First-principles data

- PbSe3Te (P21/c, monoclinic), neutral missing selenium atom (v_Se), Se-rich: r²SCAN+rVV10 formation energy 0.3 eV
- IrO47Zr24 (P1, triclinic), neutral missing oxygen atom (v_O): PBEsol change in total cell magnetization due to one vacancy 0.00 μB
- AsCdSbSi (I212121, orthorhombic): MACE-MPA-0 (machine-learned potential) bulk modulus 49 GPa
- C12H12N10NiO4S2 (P-1, triclinic): r²SCAN+rVV10 number of 3d electrons per nickel atom in filled states 8.2, occupied Ni 3d band centre relative to the VBM -1.58 eV, number of 2p electrons per carbon atom in filled states 2.2, occupied C 2p band centre relative to the VBM -5.66 eV, number of 2p electrons per oxygen atom in filled states 4.8, occupied O 2p band centre relative to the VBM -4.50 eV
- Mo3S2Se6V (Pm, monoclinic), biaxial ε_∥ = -2.4%, (001) plane: vdW-DF-C09 density of states N(E) averaged over approximately E_F ± 0.4 eV 0.303 states/eV per atom
- GeSi3Ti2 (C2221, orthorhombic): r²SCAN electron-phonon coupling strength 0.33, relative contribution of the three lowest phonon branches to λ 11 %, superconducting critical temperature T_c 0.00 K, superconducting Tc from anisotropic theory 0.00 K, electronic specific heat coefficient γ including electron-phonon enhancement 6.9 mJ/(K² mol of formula units), sum of the spin-up and spin-down DOS at the Fermi energy 0.37 per eV per atom
- NaOs6Si6Sr2Y2 (I4/mmm, tetragonal): r²SCAN average surface energy of the equilibrium crystal shape 0.68 J m-2, Wulff area fraction of the main facet family 74 %, ECS flatness 5.48, elongation of the equilibrium morphology 1, Wadell sphericity of the Wulff polyhedron 0.60, formation energy ΔE_f for a 5 nm crystallite -0.455 eV atom⁻¹
- monoclinic InSe, at a temperature of 300 K: r²SCAN+rVV10 phonon thermal conductivity along the a axis 7.7 W/m-K, lattice thermal conductivity along the b axis 5.8 W/m-K, lattice thermal conductivity along the c axis 2.6 W/m-K [experiment: InSe (γ, R3m): thermal conductivity = 10.42 W/(m K) (in the basal plane), thermal conductivity = 0.76 W/(m K) (along c)]
- KCaIBr2 (Cmcm): r²SCAN+rVV10 size of the Ca NMR quadrupolar coupling C_Q 0.735 MHz, highest NQR transition frequency for Ca 0.155 MHz, zz component of the I electric-field-gradient tensor in its principal axis system -15.4 ×10²¹ V/m², asymmetry parameter η of the I EFG tensor 0.68, size of the I NMR quadrupolar coupling C_Q 257 MHz, highest NQR transition frequency for I 71.6 MHz
- Ba2In (Pnma, orthorhombic): r²SCAN+rVV10 theoretical density 5.01 g cm⁻³, energy relative to competing phases 11 meV atom⁻¹, cohesive energy 2.80 eV atom⁻¹, DOS(E_F) 1.35 per eV per atom
- GeLa2P (Cmcm, orthorhombic): r²SCAN (remark: without scattering by electrons; metallic, and in good metals electrons carry most of the heat; the lattice part leaves out scattering by electrons, so may be too high) lattice thermal conductivity κ_a at 300 K from r2SCAN BTE calculations 6.77 W/m-K, b-axis lattice thermal conductivity at 300 K from the Boltzmann transport equation with r2SCAN 2.37 W/m-K, lattice thermal conductivity along the c axis at 300 K (BTE, r2SCAN) 4.93 W/m-K, κ_L (avg., isotopically pure, 300 K, r2SCAN-BTE) 4.73 W/m-K, lattice contribution to the thermal conductivity at 300 K, maximized over direction (Boltzmann equation, r2SCAN functional) 6.77 W/m-K
- Ba8Sb3AsBr4 (R-3m): r²SCAN+rVV10 mean atomic volume 41 A^3/atom